Calculated properties

PdPtAgB in R3m
functional: DFT-r2SCAN
product of resistivity and electron mean free path along the least favourable axis: 18.0 ×10⁻¹⁶ Ω m²

Sc$_{6}$SnAs$_{2}$Se$_{3}$ in C2/m
functional: DFT-r2SCAN
product of resistivity and electron mean free path along the least favourable axis: 23.8 ×10⁻¹⁶ Ω m²